{"formula": "Rb2MnTe2", "sg": "#72", "xc": "PBEsol", "cell volume V [Å³]": 766.1, "number of atoms in the cell": 20}